formula & space group & method & result \\
\hline
Na2LiPaSe4 & P2/m, monoclinic & r²SCAN+rVV10 & unit cell volume 193.5 Å³; number of formula units Z 1 \\
CoPd3 & R-3m, rhombohedral & DFT-PBEsol & unit cell volume (hexagonal axes) 164.2 Å³; number of formula units Z 3; volume per atom 13.68 Å³ \\
Al4P2AsSb & Cm, monoclinic & DFT-PBE & unit cell volume 377.2 Å³; number of atoms in the cell 16 \\
BaMg2As2 & C2/m & PET-OMAD-S (machine-learned potential) & unit cell volume (Z = 2) 265.0 Å³; volume per atom 26.50 Å³ \\